Computed values

At the DFT (r2SCAN) level, Sn4Zn3MgBa2 in P-4m2, #115 shows a resistivity times mean free path along worst axis of 183 ×10⁻¹⁶ Ω m².
At the DFT (r2SCAN) level, Al7Au3Y in R-3c, #167 shows a resistivity times mean free path along worst axis of 66.1 ×10⁻¹⁶ Ω m².